DFT results

Crystal; Functional; Unit cell volume (Z = 1) [Å³]; Volume per atom [Å³]
CsCl-type LuAg; r²SCAN; 44.50; 22.25